Na2Nb3O6 [P-62m] was studied in r2SCAN, where its photon-energy span of the optically clear window above the lowest-lying plasmon mode equals 1.47 eV, its energy width of the hyperbolic regime equals 0.58 eV, its chroma C* equals 9, its color coordinate L* equals 55, its a* equals -2 and its yellowness (b*) equals -9. Within r²SCAN+rVV10, CsTlI3 [Cmcm] is found to have a photon-energy span of the optically clear window above the lowest-lying plasmon mode of 0.02 eV, an energy width of the hyperbolic regime of 0.36 eV, a chroma C* of 13, a color coordinate L* of 52, an a* of 4 and a yellowness (b*) of 12. Ca9P [P-3m1] was studied in r2SCAN, where its photon-energy span of the optically clear window above the lowest-lying plasmon mode equals 0.00 eV, its energy width of the hyperbolic regime equals 0.00 eV, its chroma C* equals 14, its color coordinate L* equals 78, its a* equals 0.00 and its yellowness (b*) equals 14. Within r2SCAN, NaLi2Ge [Fm-3m] is found to have a photon-energy span of the optically clear window above the lowest-lying plasmon mode of 0.69 eV, an energy width of the hyperbolic regime of 0.00 eV, a chroma C* of 54, a color coordinate L* of 44, an a* of 54 and a yellowness (b*) of -8.